Simulation summary

Task: estimate the Boltzmann equation in the hybrid HSE06 result for Sc3TaS7 [R-3] (temperature: 300).
Answer: mean phonon thermal conductivity at 300 K from Boltzmann transport with the HSE06 hybrid functional 2.08 W/m-K, κL along the lowest-κL direction (HSE06, 300 K) 1.73 W/m-K, ratio of the largest to the smallest principal lattice thermal conductivity at 300 K calculated with the HSE06 hybrid functional 1.3, mean phonon Γ/ω (HSE06, 300 K) 2.6 % and κC/(κP + κC) at 300 K (phonon BTE, HSE06) 12.84 %

Q: What does Boltzmann equation in the hybrid HSE06 give for PdB5P7O26 [P2] (temperature: 300)?
A: The mean phonon thermal conductivity at 300 K from Boltzmann transport with the HSE06 hybrid functional is 11.95 W/m-K, the phonon thermal conductivity κph in the direction where it is lowest, from the Boltzmann equation with HSE06 at 300 K is 4.40 W/m-K, the κph anisotropy ratio (max/min, 300 K, HSE06-BTE) is 3.71, the avg. phonon linewidth/frequency (300 K, BTE, HSE06) is 1.04 % and the κC/(κP + κC) at 300 K (phonon BTE, HSE06) is 5.87 %.